{"formula": "monoclinic Sn2AgBaS6", "sg": "C2/c", "xc": "r2SCAN+rVV10", "formation energy relative to the convex hull [meV/atom]": 105, "crystal binding energy relative to isolated atoms [eV per atom]": 3.85, "DOS at EF [per eV per atom]": 0.32, "γ_band [mJ/(mol K²)]": 7.5, "density [g cm⁻³]": 4.34, "formation energy E_f calculated with spin–orbit coupling (SOC) [eV per atom]": -0.765}
{"formula": "tetragonal Au2AgCa5", "sg": "I4/mcm", "xc": "r2SCAN", "formation energy relative to the convex hull [meV/atom]": 0.0, "crystal binding energy relative to isolated atoms [eV per atom]": 3.09, "DOS at EF [per eV per atom]": 0.59, "γ_band [mJ/(mol K²)]": 11.04, "density [g cm⁻³]": 5.10, "formation energy E_f calculated with spin–orbit coupling (SOC) [eV per atom]": -0.579}
{"formula": "trigonal Au2PdSb6", "sg": "P-31m", "xc": "r2SCAN+rVV10", "formation energy relative to the convex hull [meV/atom]": 68, "crystal binding energy relative to isolated atoms [eV per atom]": 3.29, "DOS at EF [per eV per atom]": 0.37, "γ_band [mJ/(mol K²)]": 7.83, "density [g cm⁻³]": 8.94, "formation energy E_f calculated with spin–orbit coupling (SOC) [eV per atom]": -0.098}
{"formula": "tetragonal AlPt2Si", "sg": "P4mm", "xc": "r2SCAN", "formation energy relative to the convex hull [meV/atom]": 102, "crystal binding energy relative to isolated atoms [eV per atom]": 5.72, "DOS at EF [per eV per atom]": 0.31, "γ_band [mJ/(mol K²)]": 2.96, "density [g cm⁻³]": 12.54, "formation energy E_f calculated with spin–orbit coupling (SOC) [eV per atom]": -0.777}
{"formula": "NiCu3Ga2", "sg": "C2/m", "xc": "r2SCAN", "formation energy relative to the convex hull [meV/atom]": 100, "crystal binding energy relative to isolated atoms [eV per atom]": 3.78, "DOS at EF [per eV per atom]": 0.32, "γ_band [mJ/(mol K²)]": 4.56, "density [g cm⁻³]": 8.74}
{"formula": "Nb5Ru10ZnB4", "sg": "P4/m", "xc": "r2SCAN", "formation energy relative to the convex hull [meV/atom]": 0.0, "crystal binding energy relative to isolated atoms [eV per atom]": 6.57, "DOS at EF [per eV per atom]": 0.34, "γ_band [mJ/(mol K²)]": 16.0, "density [g cm⁻³]": 10.1}
{"formula": "tetragonal AlHfSc2", "sg": "P4/mmm", "xc": "r2SCAN", "formation energy relative to the convex hull [meV/atom]": 66, "crystal binding energy relative to isolated atoms [eV per atom]": 4.72, "DOS at EF [per eV per atom]": 0.83, "γ_band [mJ/(mol K²)]": 7.80, "density [g cm⁻³]": 5.74, "formation energy E_f calculated with spin–orbit coupling (SOC) [eV per atom]": -0.220}
{"formula": "NiPd4Ag", "sg": "P4/mmm", "xc": "r2SCAN", "formation energy relative to the convex hull [meV/atom]": 6, "crystal binding energy relative to isolated atoms [eV per atom]": 4.02, "DOS at EF [per eV per atom]": 0.61, "γ_band [mJ/(mol K²)]": 8.58, "density [g cm⁻³]": 11.21}